{"compound": "VMo3Ga2C2", "space_group": "#156", "method": "r²SCAN+SOC", "MAE/V [MJ/m³]": -0.031, "magnetic anisotropy energy (MAE) [meV per magnetic atom]": -0.020, "μ₀M_spin [T]": 0.06}
{"compound": "ZrV4Mn5", "space_group": "#123", "method": "r²SCAN+SOC", "MAE/V [MJ/m³]": 0.24, "magnetic anisotropy energy (MAE) [meV per magnetic atom]": 0.025, "magnetic anisotropy field H_K [T]": 2.0, "magnetic hardness parameter √(K/(μ₀M_s²))": 1.79, "BH_max limit [kJ/m³]": 19, "μ₀M_spin [T]": 0.31}
{"compound": "NiRh2Pd2", "space_group": "#164", "method": "r²SCAN+SOC", "MAE/V [MJ/m³]": 1.97, "magnetic anisotropy energy (MAE) [meV per magnetic atom]": 0.29, "magnetic anisotropy field H_K [T]": 7.7, "magnetic hardness parameter √(K/(μ₀M_s²))": 2.44, "BH_max limit [kJ/m³]": 83, "μ₀M_spin [T]": 0.64}
{"compound": "Nb5Mn4Fe", "space_group": "#123", "method": "r²SCAN+SOC", "MAE/V [MJ/m³]": 0.13, "μ₀M_spin [T]": 0.08}